{"formula": "sodium lead chloride (Na₄PbCl₆)", "sg": "Cmcm, orthorhombic", "xc": "DFT-r2SCAN", "effective mass of holes in the a direction [m_e]": 1.3, "b-axis hole effective mass [m_e]": 3.6, "hole effective mass along c [m_e]": 20}
{"formula": "cesium barium yttrium chloride (CsBaYCl₆)", "sg": "P-31c, trigonal", "xc": "r2SCAN+rVV10", "hole effective mass in the ab plane [m_e]": 19, "hole effective mass along c [m_e]": 8.7}
{"formula": "cesium silver zinc chloride (CsAgZn₂Cl₆)", "sg": "C2/c, monoclinic", "xc": "r2SCAN+rVV10", "hole effective mass at 9° from the c axis [m_e]": 9.9, "hole effective mass at 9° from the a* axis [m_e]": 26, "b-axis hole effective mass [m_e]": 27}
{"formula": "TlPb2PuCl8", "sg": "Pmmm", "xc": "r2SCAN+rVV10", "effective mass of holes in the a direction [m_e]": 3.3}